formula  symmetry  method  result
C26H18Cl6FeN10S2  P-1  r²SCAN+rVV10  electron occupation of the 1s subshell per hydrogen atom 0.6; H 1s-band center vs. VBM (occupied states) -7.09 eV; electron occupation of the 3p subshell per sulfur atom 4.3; S 3p-band center vs. VBM (occupied states) -2.65 eV; electron occupation of the 3p subshell per chlorine atom 4.9; Cl 3p-band center vs. VBM (occupied states) -4.35 eV
Ni2PdGa  P4/mmm  DFT (r2SCAN)  electron occupation of the 4p subshell per gallium atom 2.3; normalized first moment of the occupied Ga 4p projected density of states about EF -4.19 eV
Ra3Ge2B6O16  P-1  DFT (r2SCAN)  electron occupation of the 4s subshell per germanium atom 0.6; Ge 4s-band center vs. VBM (occupied states) -8.34 eV; electron occupation of the 4p subshell per germanium atom 1.0; Ge 4p-band center vs. VBM (occupied states) -5.03 eV; electron occupation of the 2p subshell per boron atom 1.1; B 2p-band center vs. VBM (occupied states) -5.34 eV
Tl2Pt5S6  P21/c  DFT (r2SCAN)  electron occupation of the 6s subshell per thallium atom 1.9; Tl 6s-band center vs. VBM (occupied states) -4.54 eV; electron occupation of the 6p subshell per thallium atom 1.1; electron occupation of the 5d subshell per platinum atom 8.6; Pt 5d-band center vs. VBM (occupied states) -2.79 eV; electron occupation of the 3p subshell per sulfur atom 4.4
Ba5Al2S8  Cmce  r²SCAN+rVV10  electron occupation of the 5p subshell per barium atom 6.0; Ba 5p-band center vs. VBM (occupied states) -11.95 eV; electron occupation of the 3p subshell per aluminum atom 1.8; electron occupation of the 3p subshell per sulfur atom 5.2; S 3p-band center vs. VBM (occupied states) -1.52 eV
Y2Sc3Si4  P21/c  DFT (r2SCAN)  electron occupation of the 4d subshell per yttrium atom 2.2; normalized first moment of the occupied Y 4d projected density of states about EF -2.28 eV; electron occupation of the 3d subshell per scandium atom 1.9; normalized first moment of the occupied Sc 3d projected density of states about EF -1.81 eV; electron occupation of the 3p subshell per silicon atom 3.2; normalized first moment of the occupied Si 3p projected density of states about EF -2.57 eV
BaV2(P2O7)2  P-1  r²SCAN+U  electron occupation of the 5p subshell per barium atom 6.0; Ba 5p-band center vs. VBM (occupied states) -12.25 eV; electron occupation of the 3d subshell per vanadium atom 3.0; V 3d-band center vs. VBM (occupied states) -2.35 eV; electron occupation of the 3p subshell per phosphorus atom 1.1; P 3p-band center vs. VBM (occupied states) -6.98 eV
CrMnRh6  P-6m2  DFT (r2SCAN)  electron occupation of the 3d subshell per chromium atom 4.9; normalized first moment of the occupied Cr 3d projected density of states about EF -2.35 eV; electron occupation of the 3d subshell per manganese atom 5.5; normalized first moment of the occupied Mn 3d projected density of states about EF -2.78 eV; electron occupation of the 4d subshell per rhodium atom 8.2; normalized first moment of the occupied Rh 4d projected density of states about EF -3.03 eV
La6Ag5Au  Cmmm  DFT (r2SCAN)  electron occupation of the 5d subshell per lanthanum atom 2.3; normalized first moment of the occupied La 5d projected density of states about EF -1.84 eV; electron occupation of the 4f subshell per lanthanum atom 0.2; normalized first moment of the occupied La 4f projected density of states about EF -1.61 eV; electron occupation of the 4d subshell per silver atom 9.7; normalized first moment of the occupied Ag 4d projected density of states about EF -5.07 eV
Y6Rh2Ge  Immm  DFT (r2SCAN)  electron occupation of the 4d subshell per yttrium atom 2.0; normalized first moment of the occupied Y 4d projected density of states about EF -1.81 eV; electron occupation of the 4d subshell per rhodium atom 8.4; normalized first moment of the occupied Rh 4d projected density of states about EF -2.78 eV; electron occupation of the 4s subshell per germanium atom 1.4; normalized first moment of the occupied Ge 4s projected density of states about EF -8.55 eV
Y5AuZn4  P4/mmm  DFT (r2SCAN)  electron occupation of the 4d subshell per yttrium atom 2.4; normalized first moment of the occupied Y 4d projected density of states about EF -1.88 eV; electron occupation of the 5d subshell per gold atom 9.6; normalized first moment of the occupied Au 5d projected density of states about EF -5.14 eV; electron occupation of the 3d subshell per zinc atom 9.9; normalized first moment of the occupied Zn 3d projected density of states about EF -7.20 eV
HfNi2ZnAl4  I4/mmm  DFT (r2SCAN)  electron occupation of the 5d subshell per hafnium atom 3.7; normalized first moment of the occupied Hf 5d projected density of states about EF -2.09 eV; electron occupation of the 3d subshell per nickel atom 9.0; normalized first moment of the occupied Ni 3d projected density of states about EF -2.41 eV; electron occupation of the 3d subshell per zinc atom 9.9; normalized first moment of the occupied Zn 3d projected density of states about EF -7.38 eV
Sr2BiScO6  P21/c  DFT (r2SCAN)  electron occupation of the 6s subshell per bismuth atom 0.9; Bi 6s-band center vs. VBM (occupied states) -8.21 eV; electron occupation of the 6p subshell per bismuth atom 1.1; Bi 6p-band center vs. VBM (occupied states) -3.62 eV; electron occupation of the 3d subshell per scandium atom 1.2; Sc 3d-band center vs. VBM (occupied states) -2.06 eV
Ti5Ni3  I4/mcm  DFT (r2SCAN)  electron occupation of the 3d subshell per titanium atom 3.0; normalized first moment of the occupied Ti 3d projected density of states about EF -1.63 eV; electron occupation of the 3d subshell per nickel atom 8.8; normalized first moment of the occupied Ni 3d projected density of states about EF -2.59 eV
ZrV2Pd9  R-3m  DFT (r2SCAN)  electron occupation of the 4d subshell per zirconium atom 2.8; normalized first moment of the occupied Zr 4d projected density of states about EF -3.37 eV; electron occupation of the 3d subshell per vanadium atom 3.7; normalized first moment of the occupied V 3d projected density of states about EF -1.80 eV; electron occupation of the 4d subshell per palladium atom 9.3; normalized first moment of the occupied Pd 4d projected density of states about EF -3.21 eV
TaW2Si6  C222  DFT (r2SCAN)  electron occupation of the 5d subshell per tantalum atom 4.6; normalized first moment of the occupied Ta 5d projected density of states about EF -3.41 eV; electron occupation of the 5d subshell per tungsten atom 5.4; normalized first moment of the occupied W 5d projected density of states about EF -3.55 eV; electron occupation of the 3p subshell per silicon atom 2.7; normalized first moment of the occupied Si 3p projected density of states about EF -5.30 eV
AgAu5  Cm  DFT (r2SCAN)  electron occupation of the 4d subshell per silver atom 9.9; normalized first moment of the occupied Ag 4d projected density of states about EF -4.58 eV; electron occupation of the 5d subshell per gold atom 9.8; normalized first moment of the occupied Au 5d projected density of states about EF -4.23 eV
Sr2SeAt2  P-3m1  r²SCAN+rVV10  electron occupation of the 4p subshell per selenium atom 5.5; Se 4p-band center vs. VBM (occupied states) -1.42 eV; electron occupation of the 6p subshell per astatine atom 5.7; At 6p-band center vs. VBM (occupied states) -1.08 eV
Cu3Ag4  I4/mmm  DFT (r2SCAN)  electron occupation of the 3d subshell per copper atom 9.8; normalized first moment of the occupied Cu 3d projected density of states about EF -2.67 eV; electron occupation of the 4d subshell per silver atom 9.9; normalized first moment of the occupied Ag 4d projected density of states about EF -4.99 eV
sodalite-type Ca4Al6O12S  I-43m  DFT (r2SCAN)  electron occupation of the 3p subshell per aluminum atom 0.7; Al 3p-band center vs. VBM (occupied states) -3.20 eV; electron occupation of the 2p subshell per oxygen atom 5.3; O 2p-band center vs. VBM (occupied states) -2.28 eV; electron occupation of the 3p subshell per sulfur atom 5.4; S 3p-band center vs. VBM (occupied states) -0.02 eV
Cs2KInSb2  Ibam  r²SCAN+rVV10  electron occupation of the 5p subshell per indium atom 1.9; electron occupation of the 5s subshell per antimony atom 1.7; Sb 5s-band center vs. VBM (occupied states) -8.04 eV; electron occupation of the 5p subshell per antimony atom 4.2; Sb 5p-band center vs. VBM (occupied states) -1.03 eV
LaZrFe2Ge2C  Cm  DFT (r2SCAN)  electron occupation of the 5d subshell per lanthanum atom 2.4; electron occupation of the 4f subshell per lanthanum atom 0.2; normalized first moment of the occupied La 4f projected density of states about EF -2.22 eV; electron occupation of the 4d subshell per zirconium atom 2.9; normalized first moment of the occupied Zr 4d projected density of states about EF -2.57 eV; electron occupation of the 3d subshell per iron atom 6.6
PdPt2Au  R-3m  DFT (r2SCAN)  electron occupation of the 4d subshell per palladium atom 9.2; normalized first moment of the occupied Pd 4d projected density of states about EF -2.58 eV; electron occupation of the 5d subshell per platinum atom 9.0; normalized first moment of the occupied Pt 5d projected density of states about EF -3.00 eV; electron occupation of the 5d subshell per gold atom 9.7; normalized first moment of the occupied Au 5d projected density of states about EF -4.26 eV
La2PdAg  P21/m  DFT (r2SCAN)  electron occupation of the 4d subshell per silver atom 9.7; normalized first moment of the occupied Ag 4d projected density of states about EF -5.30 eV